| compound | symmetry | functional | result |
|---|---|---|---|
| Ba5(AsO4)3Cl | P63/m | r2SCAN | u_rms,∥c(Cl, 298 K) 0.128 Å; √⟨u_⊥c²⟩ of Cl at 298 K 0.116 Å |
| Zr3Ni4Bi4 intermetallic | I-42m | r²SCAN shifted to the HSE06 gap | n⊥c (λ = 589 nm) 5.90; refractive index for 589 nm light polarised parallel to the c-axis 4.83 |
| Cs3Y2BiTe6 | C2/m | r²SCAN+rVV10 | energy above the convex hull 4 meV atom⁻¹; E_coh per atom 3.74 eV/atom; ρ 5.44 g cm⁻³; formation energy per atom including spin-orbit coupling -1.332 eV/atom |
| Ni3Cu4Zn2 intermetallic | C2/m | r2SCAN | lightness in the CIE L*a*b* color space 81; a* coordinate in CIELAB color space 2; CIELAB b* 1; chroma (C*ab) 2 |
| calcium palladium antimonide (Ca2Pd6Sb) | C2/m | rMS-RPBEl | DOS near EF (about ±0.4 eV) 0.457 states/eV per atom |
| PdAs2F8 | C2/m | r²SCAN+rVV10 | n(F 2p) per atom summed over filled states 5.5; mean energy of the filled fluorine 2p states measured from the valence band edge -4.84 eV |
| film of CuAu(101) on anti-CdI2-type Nb2C(01−12) | - | r²SCAN+rVV10 | work of separation W_sep 3.15 J/m²; work of adhesion (limited to the metal's work of cohesion) 2.81 J/m²; contact angle 0 degrees; metal–substrate distance 1.85 Å |
| Cu2Al intermetallic | P-3m1 | r2SCAN | plasma frequency 7.98 eV; root mean square (RMS) electron velocity on the Fermi surface 11.7 ×10⁵ m/s; bulk resistivity × electron mean free path 9.24 ×10⁻¹⁶ Ω m²; lowest Drude plasma frequency 7.29 eV; max. plasma freq. 8.30 eV; ρλ product along the best axis 8.63 ×10⁻¹⁶ Ω m² |
| barium chromium rhenium oxide (BaCrReO6) | P312 | r²SCAN+U | G 38 GPa; elastic modulus (E) 101 GPa |
| CaZnIn | I4/mmm | r²SCAN+SOC | DOS near EF (about ±0.2 eV) 0.421 states/eV per atom |
| Ti2NbRh5 intermetallic | Pbam | r2SCAN | plasma frequency 2.83 eV; root mean square (RMS) electron velocity on the Fermi surface 3.48 ×10⁵ m/s; bulk resistivity × electron mean free path 22.9 ×10⁻¹⁶ Ω m²; lowest Drude plasma frequency 2.55 eV; max. plasma freq. 3.15 eV; ρλ product along the best axis 18.8 ×10⁻¹⁶ Ω m² |
| Hf3Co8Pd intermetallic | R3m | r2SCAN | computed energy gap including spin-orbit interaction 0.00 eV |